Ni3Pt2 (No. 139); DFT (r2SCAN); DOS at EF with SOC 1.10 per eV per atom; cohesive energy including spin-orbit coupling 4.82 eV/atom
La2Ni3 on β-Ga2O3(001); r2SCAN with HSE06 band edges (remark: this method failed its lab check); n-type barrier height -0.02 eV; p-type barrier height 4.21 eV
Mn23C6 (No. 225); DFT (r2SCAN); bare Drude plasma energy 1.33 eV; minimum unscreened plasma energy over polarizations 1.17 eV; lowest-energy plasmon 20.46 eV; fraction of incident sunlight absorbed by an opaque specimen 42 %; luminous transmittance of a 10 nm thick film 17 %; ⟨ε2^inter⟩ (800–2500 nm) 45
IrRhNi2Al4 (No. 166); MS-PBEl; cell volume per atom 12.8 Å³/atom
LiY(BH4)4 (P-42m); r2SCAN+rVV10; Vzz at the Li nucleus 0.00 ×10²¹ V/m²; Vzz at the Y nucleus 4.75 ×10²¹ V/m²; electric field gradient asymmetry η at the yttrium nucleus 0.00; Vzz at the B nucleus -0.76 ×10²¹ V/m²; electric field gradient asymmetry η at the boron nucleus 0.65; B quadrupolar coupling constant CQ (absolute value) 0.745 MHz
W3FeB3 (No. 63); DFT (r2SCAN); on-site magnetic moment m_Fe 1.58 μB
MoNi3Zn2 (No. 123); DFT (r2SCAN); Vzz at the Mo nucleus -0.54 ×10²¹ V/m²; electric field gradient asymmetry η at the molybdenum nucleus 0.00; Mo quadrupolar coupling constant CQ (absolute value) 0.286 MHz; frequency of the uppermost Mo NQR line 0.086 MHz; Vzz at the Zn nucleus -1.12 ×10²¹ V/m²; electric field gradient asymmetry η at the zinc nucleus 0.00
CaSn7 (No. 225); DFT (r2SCAN); K0 50 GPa
Zn2SnSiAs4 (No. 121); DFT (r2SCAN); ratio of bulk to shear moduli (K/G) 1.68; compressional wave velocity 4.92 km s⁻¹; shear-wave speed cs 2.84 km s⁻¹; Debye-averaged speed of sound 3.15 km s⁻¹; Debye temperature θD 329 K; minimal lattice thermal conductivity (k_min) 0.72 W/mK
CaLa2Fe3Ru3Ge6 (No. 119), u: 5.3, j: 0.66, double counting: fixed, bands: r2scan, kelvin: 600; r2SCAN+DMFT at 600 K with U = 5.3 eV, J = 0.66 eV and a fixed double counting; spectral weight on magnetic ions normalised to the total at the poorer edge of the DMFT energy gap, assigned 0 if there is no gap or a broad band sets it 0.00 %
molybdenum diphosphide (No. 36); HSE06+SOC; intrinsic S at T = 300 K (DOS scattering model) -23 uV/K; intrinsic S at T = 600 K (DOS scattering model) -69 uV/K; intrinsic S at T = 900 K (DOS scattering model) -79 uV/K
Ce2ZrTiN5 (No. 36); DFT (r2SCAN); net magnetic moment μ 0.00 μB per atom
SrSnBi (No. 8); r2SCAN+rVV10; computed E_gap with SO coupling 0.00 eV
PdPt3Cu2 (No. 164), (10-10)-oriented surface, PtCu-terminated, with PdPt beneath; DFT (r2SCAN); E_vac − EF 5.17 eV
CsIH6 (No. 166); DFT (LDA); formation energy 0.46 eV/atom
CdNiCl4 (C2/m); r2SCAN+U+rVV10; me* along b 2.4 m_e; effective mass of electrons along the crystallographic a axis 42 m_e